Calculated properties

- hexagonal GaMo$_{2}$TiC$_{2}$ (P6$_{3}$/mmc): DFT-r2SCAN resistivity times mean free path along worst axis 41.9 ×10⁻¹⁶ Ω m²
- tetragonal zinc aluminum selenide (I-4): r²SCAN+rVV10 density 4.35 g/cm³, energy above competing phases -29 meV/atom, cohesive energy 3.83 eV/atom [measured: density 4.37 g/cm³ (chalcopyrite type)]
- monoclinic TaSnO$_{3}$ (C2): DFT-r2SCAN sunlight absorbed by an opaque piece 71 %, daylight through a 10 nm film 46 %, width of hyperbolic range 0.00 eV, mean interband ε2 from 800 to 2500 nm 6.1
- Ba3Se4I2 (C2/c), at 300 K: r²SCAN+rVV10 frequency below which heat is carried (50%) 24 cm-1, frequency below which heat is carried (90%) 79 cm-1
- KLuGeS3 (P21/m): r²SCAN+rVV10 electron density of states mass 1.9 m_e, effective density of conduction states at 300 K 6.6e+19 per cm³, distance to the next conduction band 0.73 eV, hole mass 0.97 m_e, hole density of states mass 3.0 m_e, effective density of valence states at 300 K 1.3e+20 per cm³
- trigonal MnCoMgF$_{6}$ (P-31c): DFT-HSE06 theoretical least direct gap 4.95 eV
- pseudowollastonite-type strontium germanate (C2/c), (11-1) facet, O-terminated, with GeO, O and 2 Sr beneath, from the bulk band edges: DFT-r2SCAN surface ionization energy 7.16 eV
- monoclinic Zn$_{8}$LaMg$_{4}$ (C2/m), point defect Mn$_\text{Mg}$, substituted fraction x = 1/8: DFT-HSE06 density of states within about 0.4 eV of the Fermi level 0.254 states/eV per atom, spin polarisation near the Fermi level -5.15 %, net spin moment of the cell 4.624 μB, largest spin moment on one atom 4.537 μB
- cubic SnRhMnTi (F-43m): optB88-vdW volume 14.9 Å³/atom
- orthorhombic SnScAuS$_{3}$ (Cmcm): r²SCAN shifted to the HSE06 gap refractive index at 589 nm (along a) 4.38, refractive index at 589 nm (along b) 5.39, refractive index at 589 nm (along c) 3.89
- rhombohedral strontium nitride hydride (R-3m), at a temperature of 300 K: DFT-r2SCAN median speed (heat carriers along the worst direction) 2.0 km/s, median lifetime (heat carriers along the worst direction) 60 ps
- KNaWO2F4 (P4/nmm): DFT-r2SCAN volume 16.4 Å³/atom
- cubic GaFe$_{4}$Ti (F-43m): DFT-PBEsol electron phonon coupling lambda (carriers by spin, minority) 0.39, transport electron phonon coupling (carriers by spin, minority) 0.38
- Sr2PdH4 (I4/mmm): PBEsol0 theoretical band gap 2.01 eV
- beta-Si3N4 (P63/m), Hf on Si's site next to interstitial O: DFT-r2SCAN transition level above valence band (0/-2) 1.63 eV
- hexagonal Nb$_{2}$BSb (P6$_{3}$/mmc): DFT-r2SCAN resistivity times mean free path along worst axis 31.1 ×10⁻¹⁶ Ω m²
- orthorhombic CdK$_{2}$Po$_{2}$ (Ibam): r²SCAN+rVV10 volume 39.8 Å³/atom
- monoclinic Al$_{13}$Fe$_{9}$Ge$_{2}$ (C2/m), u: 7.2, double counting: fixed, bands: r2scan, kelvin: 600: r²SCAN+DMFT at 600 K with U = 7.2 eV and a fixed double counting magnetic ions' share of the states at the poorer edge of the gap by DMFT, taken as 0 if there is no gap or a wide band sets it 0.00 %
- monoclinic HfAg$_{2}$Ba$_{2}$Se$_{5}$ (C2/m): r²SCAN+rVV10 electrons per atom (filled shells, Ag 4d) 9.9, band centre from the valence band top (filled shells, Ag 4d) -3.86 eV, electrons per atom (filled shells, Ba 5p) 6.0, band centre from the valence band top (filled shells, Ba 5p) -12.86 eV, electrons per atom (filled shells, Hf 5d) 2.6, electrons per atom (filled shells, Se 4p) 5.0
- Nb3WB4 (Pm): DFT-r2SCAN states at the Fermi level 0.27 per eV per atom
- hexagonal AlZnLa$_{3}$Se$_{7}$ (P6$_{3}$): r²SCAN+rVV10 nearest neighbours (Al–Se) 2.35 Å, nearest neighbours (Zn–Se) 2.37 Å, nearest neighbours (La–Se) 2.98 Å
- L10 PtV, under biaxial strain of +1% in the (001) plane: WC lowest optical phonon at the zone centre (negative if imaginary) 162.5 cm⁻¹
- Ag2ZrTeO6 (R-3), (01-15) surface: DFT-r2SCAN surface energy 1.13 J/m2
- rhombohedral CoPtO$_{2}$ (R-3m): PBEsol+SOC density of states within about 0.2 eV of the Fermi level 0.196 states/eV per atom